Simulation summary

According to r²SCAN, GaZr6C4 (space group Cmcm) has an elastic constant C11 of 349 GPa, an elastic constant C12 of 106 GPa, an elastic constant C13 of 89.4 GPa, an elastic constant C22 of 326 GPa, an elastic constant C23 of 105 GPa and an elastic constant C33 of 303 GPa.
According to r²SCAN+rVV10, InLaCa2N (space group P4/mmm) has an elastic constant C11 of 95.4 GPa, an elastic constant C12 of 33.4 GPa, an elastic constant C13 of 41.1 GPa, an elastic constant C33 of 126 GPa, an elastic constant C44 of 45.2 GPa and an elastic constant C66 of 39.1 GPa.
According to r²SCAN+rVV10, Y5Bi4Sb (space group Immm) has an elastic constant C11 of 109 GPa, an elastic constant C12 of 17.8 GPa, an elastic constant C13 of 57.2 GPa, an elastic constant C22 of 150 GPa, an elastic constant C23 of 17.8 GPa and an elastic constant C33 of 109 GPa.
At the r²SCAN level, Ni3CoY4 (space group Pmm2) shows an elastic constant C44 of 30.8 GPa, an elastic constant C55 of 31.4 GPa and an elastic constant C66 of 27.7 GPa.
According to r²SCAN, BiBaF5 (space group C2/c) has an elastic constant C46 of 8.2 GPa.
At the r²SCAN+U level, V2Mn2O7 (space group P21/c) shows an elastic constant C46 of -0.2 GPa.
According to r²SCAN, RhNiY2 (space group Amm2) has an elastic constant C44 of 36.6 GPa, an elastic constant C55 of 43.9 GPa and an elastic constant C66 of 38.1 GPa.
According to r²SCAN+U, YBi3Cr4O12 (space group Pm) has an elastic constant C44 of 104 GPa, an elastic constant C55 of 103 GPa, an elastic constant C66 of 87.1 GPa, an elastic constant C15 of 3.7 GPa, an elastic constant C25 of -0.9 GPa and an elastic constant C35 of -0.6 GPa.
At the r²SCAN level, ZnSbF5 (space group Cc) shows an elastic constant C44 of 16.0 GPa, an elastic constant C55 of 35.0 GPa, an elastic constant C66 of 8.8 GPa, an elastic constant C15 of -23.6 GPa, an elastic constant C25 of 16.0 GPa and an elastic constant C35 of -10.3 GPa.
At the r²SCAN level, GaAgSc (space group Imm2) shows an elastic constant C44 of 46.2 GPa, an elastic constant C55 of 56.5 GPa and an elastic constant C66 of 44.0 GPa.
At the r²SCAN level, VCu3Te2Se2 (space group Cmm2) shows an elastic constant C11 of 78.2 GPa, an elastic constant C12 of 22.2 GPa, an elastic constant C13 of 21.3 GPa, an elastic constant C22 of 63.4 GPa, an elastic constant C23 of 20.1 GPa and an elastic constant C33 of 67.4 GPa.
At the r²SCAN level, AlZnIrRh (space group F-43m) shows an elastic constant C11 of 357 GPa, an elastic constant C12 of 161 GPa and an elastic constant C44 of 128 GPa.
At the r²SCAN level, NiPd3Ge4 (space group Pm) shows an elastic constant C44 of 63.7 GPa, an elastic constant C55 of 89.2 GPa, an elastic constant C66 of 79.3 GPa, an elastic constant C15 of -1.0 GPa, an elastic constant C25 of -3.4 GPa and an elastic constant C35 of 0.2 GPa.
According to r²SCAN, MgAgF4 (space group P21/c) has an elastic constant C46 of -24.5 GPa.
According to r²SCAN+rVV10, TiLi2Cs2Te4 (space group C222) has an elastic constant C11 of 32.1 GPa, an elastic constant C12 of 10.8 GPa, an elastic constant C13 of 5.7 GPa, an elastic constant C22 of 24.3 GPa, an elastic constant C23 of 11.4 GPa and an elastic constant C33 of 34.2 GPa.
At the r²SCAN+rVV10 level, KC4O3SF9 (space group P-1) shows an elastic constant C44 of 6.0 GPa, an elastic constant C55 of 5.0 GPa, an elastic constant C66 of 11.4 GPa, an elastic constant C14 of 1.5 GPa, an elastic constant C15 of 0.6 GPa and an elastic constant C16 of 0.1 GPa.
At the r²SCAN level, ordered GeTe0.5Se0.5 (space group R-3m) shows an elastic constant C11 of 115 GPa, an elastic constant C12 of 20.4 GPa, an elastic constant C13 of 34.9 GPa, an elastic constant C33 of 98.0 GPa, an elastic constant C44 of 63.9 GPa and an elastic constant C14 of 21.5 GPa.
At the r²SCAN level, MgH2Se2O6 (space group P21/c) shows an elastic constant C44 of 45.1 GPa, an elastic constant C55 of 38.5 GPa, an elastic constant C66 of 21.5 GPa, an elastic constant C15 of 2.0 GPa, an elastic constant C25 of -3.9 GPa and an elastic constant C35 of 1.2 GPa.
According to r²SCAN, Zn15Mg2Ca2 (space group R-3m) has an elastic constant C11 of 138 GPa, an elastic constant C12 of 40.8 GPa, an elastic constant C13 of 39.5 GPa, an elastic constant C33 of 136 GPa, an elastic constant C44 of 37.4 GPa and an elastic constant C14 of -4.7 GPa.
At the r²SCAN level, Ga2FeSe3S (space group P1) shows an elastic constant C11 of 60.3 GPa, an elastic constant C12 of 30.7 GPa, an elastic constant C13 of 35.9 GPa, an elastic constant C22 of 65.0 GPa, an elastic constant C23 of 33.8 GPa and an elastic constant C33 of 63.1 GPa.
According to r²SCAN, RhSbP (space group P21/c) has an elastic constant C44 of 82.4 GPa, an elastic constant C55 of 75.9 GPa, an elastic constant C66 of 104 GPa, an elastic constant C15 of 15.7 GPa, an elastic constant C25 of -18.2 GPa and an elastic constant C35 of -28.0 GPa.
According to r²SCAN+U, MnVP2O8 (space group P21/m) has an elastic constant C46 of 4.6 GPa.
At the r²SCAN level, Zn8AuNi2 (space group C2/m) shows an elastic constant C11 of 172 GPa, an elastic constant C12 of 115 GPa, an elastic constant C13 of 78.2 GPa, an elastic constant C22 of 148 GPa, an elastic constant C23 of 105 GPa and an elastic constant C33 of 192 GPa.
According to r²SCAN, Ga9Co3Y2 (space group Cmcm) has an elastic constant C44 of 82.2 GPa, an elastic constant C55 of 78.3 GPa and an elastic constant C66 of 68.4 GPa.